DFT results

AgRu₂(P₂O₇)₂ [P1̄] (at 300 K) was studied in r²SCAN, where its lattice thermal conductivity at a grain size of 100 nm equals 1.9 W/(m·K) and its volumetric heat capacity at constant volume equals 2.19 MJ/(m³ K).